DFT results

With DFT (r2SCAN), we obtain for monoclinic CaZnP (C2/m, No. 12) a thermal-expansion term (dE_g/dT)_TE at 300 K of -0.08 meV/K, a thermal-expansion term of the zero-point band-gap renormalisation of -11 meV and a lattice-expansion term of the band-gap renormalisation at 300 K of -27 meV.

With DFT (r2SCAN), we obtain for tetragonal Ag₂AlBS₄ (I4̄, No. 82) a thermal-expansion term (dE_g/dT)_TE at 300 K of -0.04 meV/K, a thermal-expansion term of the zero-point band-gap renormalisation of -26 meV and a lattice-expansion term of the band-gap renormalisation at 300 K of -27 meV.

Calculations on tetragonal CuCd₂GaSe₄ (I4̄2m, No. 121) with DFT (r2SCAN) yield a temperature derivative of the energy gap at 300 K of -0.21 meV/K, a ΔEg(ZPR) of -49 meV, a vibrational correction to the energy gap at 300 K including zero-point motion of -89 meV, a thermal shift of the energy gap on going from 0 to 300 K of -40 meV and a Tr(ε∞)/3 of 8.20.